Simulation summary

crystal & space group & case & theory & remark & result \\
\hline
Ca$_3$SbBO$_3$ & P6$_3$/mmc & - & r2SCAN & - & distance to the next valence band 0.00 eV \\
Ca$_2$Zn$_2$As$_3$ & C2/m & - & r2SCAN shifted to the HSE06 gap & - & refractive index at long wavelengths 3.30; electronic permittivity 10.9; refractive index at 589 nm 3.76; birefringence at long wavelengths 0.220; birefringence at 589 nm 0.526; onset of direct absorption at 1 per μm 1.37 eV \\
SnWMoSe$_6$ & Cm & - & optB88-vdW & - & formation energy -0.35 eV per atom \\
La$_2$ZrTe$_5$ & Pnma & - & r2SCAN+rVV10 shifted to the HSE06 gap & - & computed onset above band gap 0.37 eV; onset of direct absorption at 10 per μm 1.84 eV; direct absorption at 589 nm 20 per μm; efficiency of an ideal solar cell 0.5 μm thick by direct absorption 21.4 % \\
CrNiGe & P$\bar{6}$2m & - & r2SCAN & - & mean Bader charge (Cr) 0.86 e; mean Bader charge (Ni) -0.32 e; mean Bader charge (Ge) -0.54 e \\
Sc6Ir5Au & Cmmm & - & r2SCAN & - & resistivity times mean free path along worst axis 25.1 ×10⁻¹⁶ Ω m²; spin polarisation of current 27 % \\
aluminum (Al) & I4/mmm & - & r2SCAN & - & absorption of a small sphere in water (400 to 700 nm) 1.7 μm²/μm³; absorption of a small sphere in water (700 to 1350 nm) 0.59 μm²/μm³ \\
Ba$_4$BiSe$_2$ & I4$_1$/amd & La substituting for Ba (LaBa), 1 out of 16 & LDA & doubtful: it includes the strain energy of another functional's geometry & substitution energy 0.69 eV \\
Al2CMn2Y & #123 & Si at the C position (SiC), 1 in 4 & PBEsol+DMFT & - & largest lasting moment of a d shell in the paramagnet 1.636 μB; largest instantaneous moment of a d shell 2.423 μB \\
HfNi$_3$P$_2$ & C2/m & - & r2SCAN & - & resistivity times mean free path along worst axis 28.9 ×10⁻¹⁶ Ω m² \\
Ti$_6$Ru$_2$C$_5$ & R$\bar{3}$m & - & r2SCAN & - & net magnetic moment 0.00 μB per atom \\
NbBSe & R$\bar{3}$m & - & r2SCAN+rVV10 & - & computed layer band gap 0.00 eV \\
Pt$_5$Cu & P4/mmm & - & PBEsol & - & elastic constant C33 316.5 GPa; elastic constant C44 80.06 GPa; Poisson's ratio (Hill average) 0.379; longitudinal speed of sound in a polycrystal 4.248 km/s; transverse speed of sound in a polycrystal 1.873 km/s; elastic Debye temperature 258.5 K \\
NaInS2 & R-3m & - & r2SCAN & - & shear modulus 32.9 GPa; Young's modulus 81.9 GPa; Poisson ratio 0.24; density 3.99 g/cm³; hydrostatic bulk modulus 51.7 GPa; universal anisotropy index 0.21 \\
CaNi$_2$As$_2$ & I4/mmm & - & r2SCAN & - & bulk modulus 94 GPa \\
Ba$_2$MgAl$_2$Sb$_4$ & C2/m & - & r2SCAN+rVV10 & - & bulk over shear modulus 1.77; longitudinal sound speed 3.67 km/s; transverse sound speed 2.08 km/s; mean sound speed 2.32 km/s; Debye temperature 220 K; minimum lattice thermal conductivity 0.44 W/(m K) \\
Sr$_3$La$_5$Mn$_4$Ta$_4$O$_{24}$(111) surface & P1 & - & r2SCAN & - & surface energy 0.90 J/m² \\
ordered Ga$_{0.4}$Al$_{0.6}$N & I4/mmm & external pressure of 8 GPa & LAK & - & volume 8.6 Å³ per atom \\
Chevrel phase InMo$_6$Se$_8$ & R$\bar{3}$ & - & r2SCAN & - & interband ε2 (3 eV) 14; interband ε2 (5 eV) 12 \\
Sr$_4$Ta$_2$O$_9$ & P$\bar{3}$c1 & - & r2SCAN & - & mean on site force constant (Sr) 135 N/m; mean on site force constant (Ta) 540 N/m; mean on site force constant (O) 191 N/m \\
gallium arsenide (GaAs) & - & defect pair of Cu substituting for Ga and an As-site vacancy (CuGa–VAs) & r2SCAN & - & transition level above valence band (+1/-1) 0.28 eV \\
KSmP$_4$O$_{12}$ & C2/c & - & r2SCAN & - & field gradient Vzz (K) -1.20 ×10²¹ V/m²; field gradient's asymmetry (K) 0.38; quadrupole coupling size (K) 1.75 MHz; highest NQR line (K) 0.894 MHz \\
NbMnCoIr & Pmmm & - & r2SCAN & - & mean Bader basin volume (Nb) 12.9 Å³; mean Bader basin volume (Mn) 11.0 Å³; mean Bader basin volume (Co) 13.7 Å³; mean Bader basin volume (Ir) 20.4 Å³ \\
Mo6ReIr & Pm-3 & - & r2SCAN & - & volume 15.4 Å³ per atom \\